AlGaN2(010) [wurtzite (10-10)] deposited on GeS(100)
functional: r2SCAN+rVV10 with HSE06 band edges
valence offset (film less substrate): -1.61 eV
conduction offset (film less substrate): 1.09 eV

ScB4 (space group P4/mbm), (100) surface, 10.4 Å film
functional: r²SCAN
density of states within about 0.2 eV of the Fermi level: 0.216 states/eV per atom

MgSnO2 (space group Imma, no. 74), on the lattice of CdSnO2
functional: HSEsol
calculated smallest direct gap: 2.692 eV

Ca3BCNBr2 (space group Pnma, no. 62)
functional: r²SCAN
formation energy: -1.41 eV/atom

Y2MgRh3 (space group P-3m1, no. 164)
functional: r²SCAN
states at the Fermi level per eV per atom of its element (Y 4d): 0.31
states at the Fermi level per eV per atom of its element (Rh 4d): 0.20

CoPdNi2 (space group R-3m, no. 166)
functional: SevenNet-l3i5 (machine-learned potential)
bulk modulus: 276 GPa

Ca5Ag3 (space group I4/mcm), (001) surface
functional: r²SCAN
work function: 3.06 eV

SnN2I2 (space group C2/m, no. 12)
functional: r2SCAN+rVV10
calculated least direct gap with spin-orbit coupling: 2.40 eV